Calculated properties

[r2SCAN] tetragonal Au2InTm2 (#127): shear modulus μ = 39.7 GPa, E-modulus = 105 GPa, Poisson coefficient = 0.32, density = 12.6 g/cc, bulk modulus = 95.7 GPa, universal elastic anisotropy index = 0.42